{"formula": "CuLaSe2", "sg": "P21/c, no. 14", "case": "n-type conduction", "xc": "HSE06 + SOC", "peak τ-scaled power factor σS²/τ at 300 K [×10¹⁰ W/(m K² s)]": 3.9, "peak τ-scaled power factor σS²/τ at 600 K [×10¹⁰ W/(m K² s)]": 13, "peak τ-scaled power factor σS²/τ at 900 K [×10¹⁰ W/(m K² s)]": 25}
{"formula": "Al4YSr", "sg": "F-43m, no. 216", "xc": "r2SCAN", "absorption cross section per unit volume of a small sphere in water from 400 to 700 nm [μm²/μm³]": 14, "absorption cross section per unit volume of a small sphere in water from 700 to 1350 nm [μm²/μm³]": 5.9}
{"formula": "tetragonal InGaP2(001) [zincblende (100)]/cubic AlAs(100) junction, lattice match 2", "xc": "r²SCAN+rVV10", "remark": "not checked against measurements", "VBM of InGaP2 relative to AlAs [eV]": 0.20, "CBM of InGaP2 relative to AlAs [eV]": -0.09}
{"formula": "ScZrZn2", "sg": "Cmcm", "xc": "r2SCAN", "ħω_p [eV]": 2.75, "rms electron group velocity at EF [×10⁵ m/s]": 2.94, "bulk resistivity × electron mean free path [×10⁻¹⁶ Ω m²]": 21.6, "smallest intraband plasma frequency [eV]": 2.51, "maximum plasma frequency [eV]": 3.01, "resistivity–mean free path product along the best axis [×10⁻¹⁶ Ω m²]": 17.5}